YZr in contact with a-SiO$_2$ by r2SCAN with HSE06 band edges (remark: a learned potential made the glass; doubtful) -> hole barrier 6.103 eV
monoclinic In$_3$GaTe$_2$SeS (Cm), +2.25% shear strain between [001] and [010] by r2SCAN+D3(BJ) -> lowest optical phonon at the zone centre (negative if imaginary) 39.10 cm⁻¹